{"compound": "cubic CuI(110)/tetragonal InGaAs₂(112) [zincblende (110)] heterojunction, fit 2", "method": "r2SCAN+rVV10 with dielectric-dependent hybrid r2SCAN band edges", "remark": "not checked against measurements", "Ev(CuI) - Ev(InGaAs₂) [eV]": -0.50, "Ec(CuI) - Ec(InGaAs₂) [eV]": 1.84}
{"compound": "monoclinic NbVS₄", "space_group": "Pm", "method": "r2SCAN+rVV10", "K/μ": 1.62, "longitudinal acoustic velocity [km s⁻¹]": 4.71, "shear wave velocity [km s⁻¹]": 2.74, "average sound velocity [km s⁻¹]": 3.04, "T_Debye [K]": 341, "minimum lattice contribution to the thermal conductivity [W/mK]": 0.80}
{"compound": "triclinic Fe₃TiSb₂(PO₄)₆", "space_group": "P1", "method": "r2SCAN+U", "elastic stiffness C11 [GPa]": 128, "elastic stiffness C12 [GPa]": 30.3, "elastic stiffness C13 [GPa]": 41.4, "elastic stiffness C22 [GPa]": 123, "elastic stiffness C23 [GPa]": 38.0, "elastic stiffness C33 [GPa]": 85.6}
{"compound": "tetragonal Y₅Ru", "space_group": "P4/mmm", "method": "r²SCAN", "volume [Å3/atom]": 29.0}
{"compound": "hexagonal Sc₂ZrO", "space_group": "P6₃/mmc", "method": "r²SCAN", "volume [Å3/atom]": 17.4}
{"compound": "R-3m Ge4As2Te7(0001) on P63mc CdBr2(0001) [4H polytype]", "method": "r2SCAN+rVV10 with HSE06 band edges", "Ev(Ge₄As₂Te₇) - Ev(CdBr₂) [eV]": 3.61, "Ec(Ge₄As₂Te₇) - Ec(CdBr₂) [eV]": -0.118}
{"compound": "In2TeSe2", "space_group": "I41md", "system": "In vacancy, in the growth that favours it most", "method": "r2SCAN+rVV10 with HSE06 band edges", "formation energy in the +1 charge state with the Fermi level at the valence band maximum [eV]": 1.28, "formation energy in the -1 charge state with the Fermi level at the valence band maximum [eV]": 2.87, "formation energy in the -3 charge state with the Fermi level at the valence band maximum [eV]": 6.41}
{"compound": "BaZn2Sb2", "space_group": "Pnma", "method": "r2SCAN with spin–orbit coupling", "remark": "The undoped crystal's own electrons and holes change the coefficient by 10 μV/K or more up to 10¹⁹ per cm³ at 300 K, up to 10²⁰ at 600 K and up to 10²⁰ at 900 K, and the second set's often at heavier doping and lower temperature too. Those values, of which some even have their sign reversed, hang on the overlap, and on giving electrons and holes the same relaxation time. r2SCAN can close a real gap. HSE06 gives these bands a gap of 0.05 eV", "ratio of electrical conductivity to relaxation time at 300 K without doping [×10¹⁸ per Ω m s]": 2.2, "ratio of electrical conductivity to relaxation time at 600 K without doping [×10¹⁸ per Ω m s]": 4.5, "ratio of electrical conductivity to relaxation time at 900 K without doping [×10¹⁸ per Ω m s]": 7.5}
{"compound": "monoclinic HfSnO₄", "space_group": "P2/c", "system": "temperature: 300", "method": "r²SCAN", "κL along the highest-κ direction at 300 K (r2SCAN, BTE) [W/mK]": 18.05, "isotropic average of the lattice thermal conductivity tensor at 300 K without isotopic disorder (phonon Boltzmann equation, r2SCAN meta-GGA) [W/mK]": 15.96, "r2SCAN BTE 4ph share of heat-carrying phonon scattering at T = 300 K [%]": 2.7, "phonon mean free path at 50% cumulative lattice thermal conductivity at 300 K (BTE, r2SCAN) [nm]": 75.7, "lattice thermal conductivity along the a axis at 300 K from the Boltzmann transport equation with r2SCAN [W/mK]": 16.87, "b-axis κl at T = 300 K obtained by solving the BTE with the r²SCAN functional [W/mK]": 12.54}
{"compound": "tetragonal Hf₂BiSb", "space_group": "P4mm", "method": "r²SCAN", "absorptive part ε2 of the interband dielectric function averaged from 800 to 2500 nm": 15}
{"compound": "AgNi2Ga", "space_group": "P4/mmm", "system": "on the lattice of PdNi2Ga", "method": "WC", "calculated bandgap [eV]": 0.00}
{"compound": "Cu0.875Ag0.125AlTe2", "space_group": "I-42d", "system": "random alloy", "method": "HSE", "calculated Eg (with SOC) [eV]": 2.06, "calculated bowing parameter b of the energy gap [eV]": 0.31}